Cs2HgPbS4 [C2] / r²SCAN / cell volume (16 atoms): 537.2 Å³
NiSb2VO6 [P21/c] / PBE+U / cell volume: 253.8 Å³ / number of atoms in the cell: 20
BaPtZn2Si [I4mm] / optB88-vdW / cell volume: 211.3 Å³ / number of atoms in the cell: 10
La2Rh3Al9 [C2/c] / r²SCAN / cell volume: 982.2 Å³ / number of atoms in the cell: 56
CuInCl4 [R-3m] / PBE+D3(BJ) / cell volume (hexagonal axes, Z = 3): 408.0 Å³ / volume per atom: 22.67 Å³
cubic calcium stannate / HSE / cell volume (Z = 1): 64.84 Å³ / volume per atom: 12.97 Å³
PtAg2 [I4/mmm] / GGA-PBEsol / cell volume: 95.65 Å³ / number of atoms in the cell: 6
WVN [C2/m] / r2SCAN+SOC / cell volume (Z = 4): 135.2 Å³
HfW [Cmmm] / r²SCAN / cell volume (Z = 2): 72.72 Å³ / volume per atom: 18.18 Å³
hexagonal lanthanum oxide [P-3m1] / vdW-DF2 / cell volume (Z = 1): 88.20 Å³
LiAlSbS4 [Imma] / r²SCAN / cell volume: 565.6 Å³ / number of formula units Z: 4
MnMoF6 [R-3] / r²SCAN / cell volume (hexagonal axes, 24 atoms): 330.1 Å³ / volume per atom: 13.75 Å³